Calculated properties

Within r²SCAN, Mo2RhTa3 in Cmmm is found to have a second-order elastic constant C44 of 87.4 GPa, a second-order elastic constant C55 of 91.8 GPa and a second-order elastic constant C66 of 158 GPa.

C16H17NO4SZn in P2_1 was studied in r2SCAN+rVV10, where its second-order elastic constant C44 equals 4.4 GPa, its second-order elastic constant C55 equals 6.3 GPa, its second-order elastic constant C66 equals 5.6 GPa, its second-order elastic constant C15 equals -2.7 GPa, its second-order elastic constant C25 equals 3.4 GPa and its second-order elastic constant C35 equals -4.3 GPa.

Sr3DyRhO6 in R-3c was studied in r²SCAN, where its second-order elastic constant C11 equals 188 GPa, its second-order elastic constant C12 equals 76.8 GPa, its second-order elastic constant C13 equals 70.5 GPa, its second-order elastic constant C33 equals 271 GPa, its second-order elastic constant C44 equals 69.9 GPa and its second-order elastic constant C14 equals 10.8 GPa.

Within r²SCAN, C4PdTi6 in Cmcm is found to have a second-order elastic constant C11 of 399 GPa, a second-order elastic constant C12 of 132 GPa, a second-order elastic constant C13 of 107 GPa, a second-order elastic constant C22 of 382 GPa, a second-order elastic constant C23 of 127 GPa and a second-order elastic constant C33 of 347 GPa.

Within r2SCAN+U, Mn2O24P6Ti3V in P1 is found to have a second-order elastic constant C45 of -2.2 GPa, a second-order elastic constant C46 of -1.7 GPa and a second-order elastic constant C56 of 2.1 GPa.

CuMgS3Sc in P2_1/m was studied in r²SCAN, where its second-order elastic constant C11 equals 113 GPa, its second-order elastic constant C12 equals 35.0 GPa, its second-order elastic constant C13 equals 50.7 GPa, its second-order elastic constant C22 equals 172 GPa, its second-order elastic constant C23 equals 40.6 GPa and its second-order elastic constant C33 equals 120 GPa.

GaInSe2Te2Zn in C2 was studied in r2SCAN+rVV10 and r2SCAN, where its second-order elastic constant C11 equals 78.8 GPa, its second-order elastic constant C12 equals 30.3 GPa, its second-order elastic constant C13 equals 13.3 GPa, its second-order elastic constant C22 equals 52.6 GPa, its second-order elastic constant C23 equals 31.2 GPa and its second-order elastic constant C33 equals 61.7 GPa.

C12H32N2O20P4Sn6 in P-1 was studied in r2SCAN+rVV10, where its second-order elastic constant C44 equals 18.6 GPa, its second-order elastic constant C55 equals 14.4 GPa, its second-order elastic constant C66 equals 19.1 GPa, its second-order elastic constant C14 equals 3.9 GPa, its second-order elastic constant C15 equals -0.3 GPa and its second-order elastic constant C16 equals -1.4 GPa.